We ran r2SCAN on calcium pyroborate (P2_1/c) and found that its E_form is -3.06 eV atom⁻¹. In the lab, Ca2B2O5 (P21/c) shows a formation enthalpy of -2734.4 kJ/mol (298 K).
We ran LDA on NiAu (C2/m) (biaxially strained by -3% in the (100) plane) and found that its magnetic moment per atom is 0.15 μB/atom.
When Y2Ni3Al4Si6 (I4/mmm) is calculated with PBE, the E_form is -0.51 eV atom⁻¹.
We ran r2SCAN on W3Ir (P6_3/mmc) and found that its atomic volume is 15.5 A^3/atom.